Calculations on NaCuSe (P4/nmm, No. 129) with DFT-r2SCAN yield an electronic permittivity of 7.16, an ionic permittivity of 7.38, a refractive index of 2.68, a birefringence of 0.275, a reflectance below the gap of 0.208 and an electronic polarisability of 9.00 Å³ per formula unit.